Calculated properties

tetragonal AuK₅O₂Te (space group P4/mmm, tetragonal) / PBEsol+D3(BJ) / unit cell volume 249.2 Å³ / number of formula units Z 1
tetragonal Mg₄Cl₃FAt₄ (space group I-42m, tetragonal) / rVV10 / unit cell volume 671.1 Å³ / number of atoms in the cell 24
orthorhombic ZnCd₂Se₃ (space group Cmc2₁, orthorhombic) / MACE-MPA-0 (machine-learned potential) / conventional cell volume 670.5 Å³ / number of atoms in the cell 24 / volume per atom 27.94 Å³
tetragonal Co₃Cr₂ (space group I4/mmm, tetragonal) / DFT (PBEsol) / unit-cell volume (Z = 2) 103.2 Å³